At the r²SCAN level, Ba10(PO4)6S [P-3] shows a unit-cell volume of 700.3 Å³ and a number of formula units Z of 1.
At the r2SCAN+rVV10 level, TeSe [P1] shows a unit-cell volume of 181.0 Å³, a number of atoms in the cell of 6 and a volume per atom of 30.16 Å³.
According to r²SCAN, Cd3HgSeS3 [Amm2] has a unit-cell volume (16 atoms) of 423.4 Å³ and a volume per atom of 26.46 Å³.
At the PBEsol level, SnPbTe2 [P4/nmm] shows a unit-cell volume of 258.6 Å³ and a number of atoms in the cell of 8.
According to r²SCAN, EuTa3Se6 [P6322] has a unit-cell volume (20 atoms) of 483.6 Å³.
According to LAK, Ba2MgS2I2 [I4/mmm] has a unit-cell volume of 461.7 Å³ and a number of atoms in the cell of 14.
According to r2SCAN+U, Nb2FeO6 [Pbcn, orthorhombic] has a unit-cell volume of 415.8 Å³ and a number of formula units Z of 4.
According to PET-MAD-S 1.6 (machine-learned potential), InGaAl3P5 [Imm2] has a unit-cell volume of 428.6 Å³ and a number of atoms in the cell of 20.
At the MACE-MPA-0 (machine-learned potential) level, Ti2PbBaO6 [Amm2, orthorhombic] shows a unit-cell volume of 266.1 Å³ and a number of atoms in the cell of 20.
At the r²SCAN level, PdBa3 [Pnma, orthorhombic] shows a unit-cell volume (Z = 4) of 740.8 Å³.
According to r2SCAN+rVV10, Th4PSe2S [P2/m, monoclinic] has a unit-cell volume of 200.6 Å³ and a number of atoms in the cell of 8.
According to PBE, AlGa7N2Sb6 [R3m, rhombohedral] has a unit-cell volume (hexagonal axes) of 1208 Å³, a number of atoms in the cell of 48 and a volume per atom of 25.17 Å³.
At the r²SCAN level, Li2MgB4 [R-3m] shows a unit-cell volume (hexagonal axes) of 231.0 Å³ and a number of formula units Z of 3.
According to PBEsol, LaK3F6 [C2/m, monoclinic] has a unit-cell volume (Z = 2) of 406.2 Å³.
According to r2SCAN+D3(BJ)-ATM, Ca4N2ClI [R-3m] has a unit-cell volume (hexagonal axes) of 492.6 Å³ and a number of atoms in the cell of 24.
At the PBEsol level, PbZrTe [P4/nmm, tetragonal] shows a unit-cell volume of 149.9 Å³ and a number of atoms in the cell of 6.
At the PBEsol level, B4NP2As [P3m1, trigonal] shows a unit-cell volume (Z = 1) of 85.46 Å³.
At the r²SCAN level, Ir [R-3m, rhombohedral] shows a unit-cell volume (hexagonal axes) of 128.2 Å³ and a number of atoms in the cell of 9.
At the PET-MAD-S 1.6 (machine-learned potential) level, Mg2Cd2HgSe5 [R3m] shows a unit-cell volume (hexagonal axes) of 841.2 Å³, a number of atoms in the cell of 30 and a volume per atom of 28.04 Å³.
According to r²SCAN, AuK3I2 [I4/mmm, tetragonal] has a unit-cell volume (12 atoms) of 508.7 Å³.
According to PBEsol, Bi2In4Ca [C2/m, monoclinic] has a unit-cell volume (Z = 2) of 382.3 Å³.
According to MACE-MPA-0 (machine-learned potential), SnCdCu2S3Se [Cc, monoclinic] has a unit-cell volume of 725.9 Å³ and a number of atoms in the cell of 32.
According to GFN1-xTB (tight binding), PbGe7 [Amm2, orthorhombic] has a unit-cell volume of 421.4 Å³, a number of atoms in the cell of 16 and a volume per atom of 26.34 Å³.
At the r2SCAN+rVV10 level, Pb2Sn2Se3Te [Pmmm] shows a unit-cell volume of 232.9 Å³ and a number of atoms in the cell of 8.